Computed values

With r2SCAN+U+rVV10, we obtain for NiSi(OH)6 (R3, rhombohedral) (remark: the magnetic order is undecided) a largest local moment of 1.72 μB, a μ_0M_s of 0.25 T and an E(lowest non-FM order) − E(FM) of 0.0 meV per magnetic atom.